## Fe2Nb [#227]
r2SCAN+rVV10 results
conventional cell volume (24 atoms): 324.5 Å³

## CuNiF6 [R-3]
r2SCAN+rVV10 results
unit-cell volume (hexagonal axes): 252.2 Å³
number of atoms in the cell: 24

## Sc2AsPO8 [#119]
SevenNet-0+D3(BJ) (machine-learned potential) results
unit cell volume (24 atoms): 268.0 Å³

## Y3MoO7 [C2221]
r2SCAN+U results
volume of the unit cell: 575.5 Å³
number of formula units Z: 4

## RhScSi3 [#65]
r2SCAN meta-GGA results
cell volume V: 330.0 Å³
number of formula units Z: 4

## indium sulfide [#109]
HSE06 hybrid DFT results
unit cell volume (20 atoms): 624.0 Å³

## Mg2MnI6 [C2/m]
rVV10 results
volume of the unit cell (18 atoms): 619.1 Å³

## FrSbO3 [#148]
r2SCAN+rVV10 results
volume of the unit cell (hexagonal axes, Z = 6): 644.1 Å³

## MoW3S7Se [#156]
PBE+D3(BJ) results
conventional cell volume: 212.0 Å³
number of formula units Z: 1

## ZrP2O6H2 [P-3m1]
rev-vdW-DF2 results
unit cell volume: 139.3 Å³
number of atoms in the cell: 11
volume per atom: 12.66 Å³

## zinc-blende mercury sulfide
r2SCAN meta-GGA results
cell volume (Z = 4): 209.4 Å³
volume per atom: 26.17 Å³

## Pt2ZrS3Se3 [#8]
rVV10 results
cell volume (Z = 2): 398.5 Å³

## Sn8Al15SbO32 [#1]
r2SCANh results
volume of the conventional unit cell (56 atoms): 798.6 Å³

## SnTiS4 [#74]
DFT (PBEsol) results
volume of the conventional unit cell (Z = 4): 514.1 Å³

## Sr2TeF2 [P-3m1]
r2SCAN meta-GGA results
unit cell volume: 122.3 Å³
number of atoms in the cell: 5

## PbPt6Si2 [#174]
r2SCAN meta-GGA results
conventional cell volume (9 atoms): 144.1 Å³